* Pb2Ti2O5 [P4/mmm, tetragonal]: HSE12s (remark: without LO-TO splitting) highest Γ-point phonon frequency 541 cm⁻¹
* mercury oxide (HgO) [R3m, rhombohedral]: PET-OMAD-S (machine-learned potential) (remark: without LO-TO splitting) highest Γ-point phonon frequency 290 cm⁻¹
* Dion–Jacobson RbSr2Nb3O10: r²SCAN (remark: has imaginary modes; without LO-TO splitting) highest Γ-point phonon frequency 946 cm⁻¹
* Ir3Mg [Cmmm, orthorhombic]: HSE (remark: without LO-TO splitting) highest Γ-point phonon frequency 328 cm⁻¹
* MnP-type tungsten monophosphide: GGA-PBEsol (remark: without LO-TO splitting) highest Γ-point phonon frequency 427 cm⁻¹
* Sc6Sb2PS3 [C2/m, monoclinic], with the lattice vectors of Sc6As2PS3: r²SCAN (remark: without LO-TO splitting) highest Γ-point phonon frequency 353 cm⁻¹
* Li3NiCoMnO6 [C2, monoclinic]: PBE+U (remark: without LO-TO splitting) highest Γ-point phonon frequency 562 cm⁻¹
* Sr2BiRuO6 [P21/c, monoclinic]: r²SCAN (remark: without LO-TO splitting) highest Γ-point phonon frequency 660 cm⁻¹
* Sn3Ge5 [Cm, monoclinic], ε_biax = +3% in the (001) plane: MACE-MPA-0 (machine-learned potential) (remark: without LO-TO splitting) highest Γ-point phonon frequency 213 cm⁻¹
* NiCu4Sn [F-43m]: PET-OMat-S (machine-learned potential) (remark: without LO-TO splitting) highest Γ-point phonon frequency 353 cm⁻¹
* Sr4BiSbO [I4mm, tetragonal]: r2SCAN+rVV10 (remark: without LO-TO splitting) highest Γ-point phonon frequency 294 cm⁻¹
* In8Pb3 [C2/m, monoclinic]: PET-OMAD-S (machine-learned potential) (remark: doubtful: it relaxed to a cell whose proportions differ from the given one's by over 8%; without LO-TO splitting) highest Γ-point phonon frequency 93 cm⁻¹
* Lu4CS3 [I4/mmm, tetragonal]: HSE (remark: without LO-TO splitting) highest Γ-point phonon frequency 512 cm⁻¹
* Sr3Ta2O8 [R-3m, rhombohedral], with the lattice vectors of Ba3Ta2O8: r²SCAN (remark: without LO-TO splitting) highest Γ-point phonon frequency 840 cm⁻¹
* cubic antiperovskite Ca3PN: r²SCAN (remark: without LO-TO splitting) highest Γ-point phonon frequency 388 cm⁻¹
* Ti4AlGe [I422, tetragonal]: HSE (remark: without LO-TO splitting) highest Γ-point phonon frequency 434 cm⁻¹
* CuMg2GaS4 [I-42m, tetragonal]: r²SCAN (remark: without LO-TO splitting) highest Γ-point phonon frequency 375 cm⁻¹
* Fe2Co2Ga [R-3m, rhombohedral]: GGA-PBEsol (remark: without LO-TO splitting) highest Γ-point phonon frequency 281 cm⁻¹
* cesium trifluorostannate (CsSnF3) [R3c, rhombohedral]: GGA-PBEsol (remark: without LO-TO splitting) highest Γ-point phonon frequency 450 cm⁻¹
* Mn3PdC [Pm-3m, cubic]: N12 (remark: not the ground state; without LO-TO splitting) highest Γ-point phonon frequency 697 cm⁻¹
* Sn6Si3Ge [R3m, rhombohedral]: N12 (remark: without LO-TO splitting) highest Γ-point phonon frequency 357 cm⁻¹
* Ga2STe2 [Imm2], at 4 GPa: GGA-PBEsol (remark: without LO-TO splitting) highest Γ-point phonon frequency 374 cm⁻¹
* HgGa4Sb4Te [R3m, rhombohedral]: r²SCAN (remark: without LO-TO splitting) highest Γ-point phonon frequency 222 cm⁻¹
* CdHgSTe [Cm], +1.2% shear strain between [010] and [001]: PET-OMAD-S (machine-learned potential) (remark: without LO-TO splitting) highest Γ-point phonon frequency 273 cm⁻¹